Calculated properties

Calculations on KNaH$_4$N$_2$ (Pm, monoclinic) with PET-OMat-S (machine-learned potential) yield a unit-cell volume of 101.2 Å³ and a number of formula units Z of 1.